Q: What does r2SCAN+rVV10 give for trigonal silicon monofluoride in P-3m1, No. 164?
A: The shear elastic modulus is 22 GPa and the Young's modulus (Y) is 52 GPa.

Q: What does DFT (r2SCAN) give for rhombohedral SbSe2Tl in R3m, No. 160?
A: The static dielectric constant ε0 is 113.6.

Q: What does DFT-PBE give for InSbTe in P3m1?
A: The magnetization M is 0.00 μB/atom.

Q: What does DFT (r2SCAN) give for TaCo2Ag in P4/mmm?
A: The lowest zone-center optical phonon frequency (negative if imaginary) is 99.57 1/cm.